DFT results

Formula  Symmetry  Case  measured  Theory  Result
La2Ni4Zn3  R-3m  -  -  DFT-PBE  computed band gap 0.00 eV
V3Co  Pm-3n  -  -  DFT-PBEsol  density of states within about 0.2 eV of the Fermi level 0.798 states/eV per atom; shear modulus (Hill average) 118.4 GPa; Young's modulus (Hill average) 303.5 GPa; elastic constant C11 442.8 GPa; elastic constant C12 125.8 GPa; elastic constant C44 97.29 GPa
rubidium dichloroiodide  R-3m  -  -  DFT (r2SCAN)  density 3.48 g/cm³; energy above competing phases -27 meV/atom; cohesive energy 2.40 eV/atom
BaMo2(PO4)3  Cc  -  -  r2SCAN+U  density 4.00 g/cm³; energy above competing phases 14 meV/atom
BaCuGe  P6_3/mmc  -  -  DFT-PBE  density 5.73 g/cm³; cohesive energy 3.41 eV/atom; states at Fermi level 0.78 per eV per atom
kawazulite (Bi2Te2Se)  -  -  density 8.08 g/cm³ (kawazulite, calculated from X-ray cell)  r2SCAN+D3  density 7.56 g/cm³; energy above competing phases -12 meV/atom
ordered Zr3Hg0.5Cd0.5  P4/mmm  -  -  r2SCAN+rVV10  density 8.03 g/cm³; cohesive energy 4.87 eV/atom; states at Fermi level 0.946 per eV per atom
CaPt2Al9  P6/mmm  (0001) in-plane biaxial strain of -2%  -  DFT-PBE  strain normal to the (0001) plane 2.067 %
Ga4AsP3  I-42m  -  -  hybrid DFT (HSE06)  computed least direct gap 2.20 eV
Co2CrO6  C2/m  -  -  PET-OMat  rise of pressure for each kelvin at fixed volume and 300 K by a learned potential 3.40 MPa/K
ReRuRh  Cmcm  -  -  DFT (r2SCAN)  density 15.58 g/cm³; cohesive energy 6.57 eV/atom; states at Fermi level 0.75 per eV per atom
InAuPdSn  P3m1  -  -  PET-MAD-S 1.6 (machine-learned potential)  formation energy -0.36 eV per atom
LuYOs6B4  P6/mmm  -  -  DFT (r2SCAN)  shear modulus 134 GPa; Young's modulus 345 GPa
VRuSi  F-43m  -  -  DFT-PBEsol  formation energy -0.25 eV per atom
HfMo4Si3  C2/m  -  -  DFT-PBE  net magnetic moment 0.00 μB per atom
YbLuMg2  Fm-3m  -  -  DFT (r2SCAN)  volume 27.1 Å³ per atom